First-principles data

With r²SCAN, we obtain for intermetallic IrIn₄ in Im3̄m, cubic a cell volume of 243.4 Å³ and a number of atoms in the cell of 10.
Calculations on Sn₇Ge (tin germanide) in I4̄2m, tetragonal with GFN1-xTB (tight binding) (remark: doubtful) yield a cell volume of 343.0 Å³ and a number of formula units Z of 2.
Calculations on LiNbMoO₆ (lithium niobium molybdenum oxide) in P2₁, monoclinic with r2SCANh yield a cell volume of 209.2 Å³ and a number of atoms in the cell of 18.
Calculations on BaCrO₂ (barium chromium oxide) in P4/mmm, tetragonal with r²SCAN yield a cell volume (4 atoms) of 61.84 Å³.
With r2SCAN+U+rVV10, we obtain for TiNb₂O₆ (titanium niobium oxide) in P4₂/mnm, tetragonal a cell volume (Z = 2) of 207.4 Å³.
Calculations on H2·H2O in P41212 with r²SCAN yield a cell volume of 145.2 Å³ and a number of atoms in the cell of 20.
Calculations on PtNO2F6 in Cmmm with r2SCAN+D3(BJ) yield a cell volume of 249.0 Å³ and a number of formula units Z of 2.
With SevenNet-0 (machine-learned potential), we obtain for Cs₃AgF₄ (cesium silver fluoride) in Immm, orthorhombic a cell volume of 420.1 Å³ and a number of atoms in the cell of 16.
With GFN1-xTB (tight binding), we obtain for B₄P₂AsSb in Cm, monoclinic a cell volume of 213.1 Å³ and a number of atoms in the cell of 16.
Calculations on intermetallic MnRe₃Ni₈In₄ in Pm3̄m, cubic with SevenNet-l3i5 (machine-learned potential) yield a cell volume of 226.2 Å³, a number of formula units Z of 1 and a volume per atom of 14.14 Å³.
With HSE, we obtain for intermetallic BaLaAu₂Sn₂ in C2/m, monoclinic a cell volume of 344.4 Å³ and a number of formula units Z of 2.
Calculations on Fe₃Al₃S₄O₄ in R3m, rhombohedral with GGA-PBE yield a cell volume (hexagonal axes, Z = 3) of 563.6 Å³.
Calculations on FeRh₄Ge₃ (iron rhodium germanide) in P4/mmm, tetragonal with HSEsol yield a cell volume (Z = 1) of 107.7 Å³ and a volume per atom of 13.46 Å³.
With r²SCAN, we obtain for SrCuTeF in P4/nmm, tetragonal a cell volume of 165.5 Å³ and a number of formula units Z of 2.
With GGA-PBEsol, we obtain for intermetallic AuNi₈CuSn₂ in P3m1, trigonal a cell volume (12 atoms) of 149.6 Å³.
Calculations on MoTiC2 in P-6m2 with r²SCAN yield a cell volume of 47.55 Å³ and a number of formula units Z of 1.
With GGA-PBEsol, we obtain for Pb2ZrSnO6 in Pmm2 a cell volume of 140.8 Å³ and a number of atoms in the cell of 10.
Calculations on K₄CaPu₃O₁₂ (potassium calcium plutonium oxide) in Im3̄m, cubic with r2SCAN+U yield a cell volume (40 atoms) of 617.6 Å³.
Calculations on TlCa₂Pb₂Te₅ (thallium calcium lead telluride) in I4/mmm, tetragonal with r²SCAN yield a cell volume of 675.6 Å³ and a number of atoms in the cell of 20.
Calculations on ZnSc₂GeN₄ in Pm, monoclinic with PET-MAD-S 1.6 (machine-learned potential) yield a cell volume (8 atoms) of 103.5 Å³.
With r2SCAN+rVV10, we obtain for wurtzite GaSb in P63mc a cell volume (4 atoms) of 113.6 Å³ and a volume per atom of 28.41 Å³.
Calculations on lautite (CuAsS) in Pnma, orthorhombic with GGA-PBE yield a cell volume (12 atoms) of 238.8 Å³.
Calculations on MnFe3 in P-6m2 with r²SCAN yield a cell volume of 39.91 Å³ and a number of formula units Z of 1.
Calculations on CoMoP₂ (cobalt molybdenum phosphide) in P6₃/mmc, hexagonal with PET-OMat-S (machine-learned potential) yield a cell volume (Z = 2) of 105.6 Å³.
Calculations on intermetallic VIr₃ in Pm3̄m, cubic with GGA-PBEsol yield a cell volume (Z = 1) of 54.62 Å³.
Calculations on MnVSiO₄ in Pnma, orthorhombic with r2SCAN+U yield a cell volume (28 atoms) of 318.1 Å³.
Calculations on AsNi₂GaO₆ in R3, rhombohedral with CAM-B3LYP yield a cell volume (hexagonal axes, Z = 3) of 286.5 Å³.
Calculations on Ta₄SiC in P2/m, monoclinic with HISS yield a cell volume (6 atoms) of 93.97 Å³ and a volume per atom of 15.66 Å³.
With r²SCAN, we obtain for Ga₂Ge₂S₅ in Pna2₁, orthorhombic a cell volume (36 atoms) of 823.7 Å³ and a volume per atom of 22.88 Å³.
Calculations on intermetallic V₂Al in Cmcm, orthorhombic with GGA-PBEsol yield a cell volume of 163.3 Å³, a number of formula units Z of 4 and a volume per atom of 13.61 Å³.
With r2SCAN+D4, we obtain for (C₂H₃N)₂(Br₂) in C2/m, monoclinic a cell volume (28 atoms) of 385.6 Å³ and a volume per atom of 13.77 Å³.
Calculations on cubic GeTe with r2SCAN+rVV10 yield a cell volume (Z = 4) of 210.1 Å³.